First-principles data

Eu3O2(OH)2 (space group R-3m)
functional: GGA-PBE
total magnetic moment: 21.00 μB/formula unit

Ca2CuF8 (space group C2/m)
functional: GAM
remark: other calculations of this phase find no net moment
net magnetic moment: 1.00 μB per formula unit

LaPdCd2 (space group No. 63)
functional: r²SCAN
total spin moment: 0.00 μB/formula unit

ZrFeAl (space group No. 74)
functional: r²SCAN
total magnetic moment: 1.40 μB per formula unit

Mo2TcB2 (space group No. 127)
functional: r²SCAN
total spin moment: 0.00 μB per formula unit

Ca2CrO3Cl (space group No. 129)
functional: HSE06+D3(BJ)
remark: another spin order may be lower
total magnetic moment per formula unit: 3.00 μB

WNCl3 (tungsten nitride trichloride) (space group No. 102)
functional: rev-vdW-DF2
magnetic moment: 0.00 μB per formula unit

BaTcO3 (space group No. 221)
functional: HSE
magnetic moment: 0.00 μB/formula unit

BaLa2FeO5 (space group No. 140)
functional: GGA-PBE
magnetic moment per formula unit: 4.00 μB

Cu3PS4 (copper thiophosphate) (space group No. 121)
functional: r2SCAN+rVV10
net moment: 0.00 μB/formula unit

TaNi4Be (space group No. 129)
functional: r²SCAN
magnetic moment: 0.00 μB/formula unit

V2O4·H2O (space group No. 42)
functional: r²SCAN
net moment: 0.00 μB/formula unit

ZrTi3VN5 (space group No. 107)
functional: r²SCAN
remark: another spin order may be lower
total magnetic moment: 1.67 μB/formula unit

TiNb2 (space group No. 11)
functional: r2SCAN+rVV10
total magnetic moment: 0.00 μB/formula unit

CaBe2Cl6 (space group No. 8)
functional: r2SCAN+rVV10
total spin moment: 0.00 μB per formula unit

tetragonal strontium molybdate
functional: r2SCANh
total magnetic moment per formula unit: 0.00 μB

IrRh5Ni3 (space group No. 157)
functional: TASK
remark: another spin order may be lower
magnetic moment: 4.51 μB per formula unit

CsMnCu3As2 (space group No. 11)
functional: r2SCAN+rVV10
magnetic moment: 0.00 μB per formula unit

Mg2Ag5Cd (space group No. 123)
functional: r2SCAN+rVV10
total spin moment per formula unit: 0.00 μB

Zn2GaAsN4 (space group No. 121)
functional: r²SCAN
total magnetic moment: 0.00 μB/formula unit

CaMgV4O10 (space group No. 38)
functional: GGA-PBEsol
remark: another spin order may be lower
net magnetic moment: 4.0 μB/formula unit

BiF3 (space group Pnma)
functional: r²SCAN
total spin moment: 0.00 μB per formula unit

CrGaV2O8 (space group No. 12)
functional: WC
remark: another spin order may be lower
total magnetic moment: 3.0 μB/formula unit

CaCuF4 (space group I4/mcm)
functional: r2SCAN+U
net magnetic moment: 0.00 μB/formula unit